PET-OMAD-S (machine-learned potential) predicts that GaIn2AgSc4 (space group R-3m) has a unit cell volume (hexagonal axes, Z = 3) of 485.7 Å³.